yellow thallium iodide was studied in DFT (PBE), where its unit cell volume (8 atoms) equals 339.7 Å³. L12 TiAl3 (Pm-3m) was studied in PET-OMat-S (machine-learned potential), where its unit cell volume (Z = 1) equals 63.00 Å³ and its volume per atom equals 15.75 Å³. monoclinic InAgAs₂ (P2/m) was studied in r²SCAN+SOC, where its unit cell volume (Z = 1) equals 90.87 Å³. cubic Cs₂BeGeO₄ (F-43m) was studied in r2SCAN meta-GGA, where its unit cell volume (32 atoms) equals 500.8 Å³. Within PET-MAD-S 1.6 (machine-learned potential), orthorhombic YZnIn (Imm2) is found to have a unit cell volume (Z = 4) of 271.5 Å³ and a volume per atom of 22.62 Å³. Within DFT (PBEsol), orthorhombic Hg₃ZnSe₂Te₂ (Pmm2) is found to have a unit cell volume (8 atoms) of 238.7 Å³. Within DFT (PBEsol), ilmenite-type sodium manganese trichloride is found to have a unit cell volume (hexagonal axes) of 681.5 Å³ and a number of formula units Z of 6. Within r2SCAN meta-GGA, trigonal Cs₃KMg₂F₉ (P-3m1) is found to have a unit cell volume of 254.2 Å³, a number of atoms in the cell of 15 and a volume per atom of 16.95 Å³. hexagonal AlZr₃N₂ (P6₃/mmc) was studied in r2SCAN meta-GGA, where its unit cell volume equals 178.7 Å³ and its number of formula units Z equals 2. tetragonal WFePt₂ (P4/mmm) was studied in r2SCAN meta-GGA, where its unit cell volume equals 58.42 Å³ and its number of atoms in the cell equals 4. Within r²SCAN+rVV10, tetragonal Sn₂GeAs₄ (P-42c) is found to have a unit cell volume (Z = 2) of 364.0 Å³. Within r2SCAN meta-GGA, trigonal MnFe₅Ge₃ (P-31m) is found to have a unit cell volume of 226.3 Å³ and a number of atoms in the cell of 18. rutile-type ZrO2 (P42/mnm) was studied in DFT (PBEsol), where its unit cell volume equals 77.22 Å³ and its number of formula units Z equals 2. monoclinic HfTaPd₁₀ (C2/m) was studied in HSE06 hybrid DFT, where its unit cell volume equals 368.6 Å³ and its number of formula units Z equals 2. β-GaS (P63/mmc) was studied in PBE+D3(BJ), where its unit cell volume equals 172.6 Å³ and its number of atoms in the cell equals 8. orthorhombic ZrMn₂B₄ (Imm2) was studied in DFT (PBEsol) (remark: doubtful: it relaxed to a cell whose proportions differ from the given one's by over 8%), where its unit cell volume equals 128.4 Å³ and its number of atoms in the cell equals 14. hexagonal CaHg₂O₃ (P6₃/mcm) was studied in r2SCAN meta-GGA, where its unit cell volume equals 202.9 Å³ and its number of formula units Z equals 2. hexagonal TiNb₂N₃ (P6₃/mmc) was studied in r2SCAN meta-GGA, where its unit cell volume (12 atoms) equals 123.4 Å³. tetragonal CaPdF₄ (I-4m2) was studied in r2SCAN meta-GGA, where its unit cell volume equals 174.4 Å³, its number of atoms in the cell equals 12 and its volume per atom equals 14.53 Å³. Within r2SCAN meta-GGA, hexagonal BaPdO₃ (P6₃/mmc) is found to have a unit cell volume (Z = 2) of 148.1 Å³ and a volume per atom of 14.81 Å³. tetragonal YMoGa (P4/nmm) was studied in HSE06 hybrid DFT, where its unit cell volume (6 atoms) equals 120.9 Å³ and its volume per atom equals 20.15 Å³. Within r²SCAN+D3(BJ), orthorhombic Rh₃In (Pmmn) is found to have a unit cell volume (Z = 2) of 119.3 Å³. Within CHGNet 0.3.0 (machine-learned potential), tetragonal Si₃Ge (P-4m2) is found to have a unit cell volume of 84.72 Å³, a number of formula units Z of 1 and a volume per atom of 21.18 Å³. orthorhombic AlB₇N₈ (Fmm2) was studied in PBE+D3(BJ), where its unit cell volume equals 603.2 Å³, its number of atoms in the cell equals 64 and its volume per atom equals 9.425 Å³.